Computed values

compound; symmetry; functional; result
CaPt3Cu2; P6/mmm; PET-OMat-S (machine-learned potential); volume of the conventional unit cell (Z = 1) 103.8 Å³
SnZrHf2O8; No. 8; optB88-vdW; volume of the conventional unit cell (Z = 2) 345.7 Å³
BaPb3Se4; Pm-3m; DFT (PBE); volume of the conventional unit cell (8 atoms) 254.9 Å³
ZrBaO3; No. 140; BLYP; volume of the conventional unit cell (Z = 4) 312.6 Å³
Pd4Ir3La2; No. 69; DFT (PBEsol); volume of the conventional unit cell (Z = 4) 652.1 Å³
Sn3YbCs4Se9; No. 146; r2SCAN+rVV10; "volume of the conventional unit cell (hexagonal axes) 1710 Å³; number of atoms in the cell 51; volume per atom 33.53 Å³"
BaCr2O4; Pmmn; hybrid DFT (HSE06); volume of the conventional unit cell (Z = 4) 374.4 Å³
WVO5; No. 107; MACE-MPA-0 (machine-learned potential); volume of the conventional unit cell (14 atoms) 244.4 Å³
Cd16Mg8OSe15S8; No. 1; HSEsol; "volume of the conventional unit cell 1214 Å³; number of atoms in the cell 48; volume per atom 25.30 Å³"
PaK5S5; No. 12; r2SCAN+rVV10; volume of the conventional unit cell (Z = 2) 678.3 Å³
CuPb2S3; No. 71; r2SCAN+SOC; "volume of the conventional unit cell 275.8 Å³; number of formula units Z 2; volume per atom 22.98 Å³"
AlGaFe; No. 107; OFR2; volume of the conventional unit cell (Z = 2) 74.34 Å³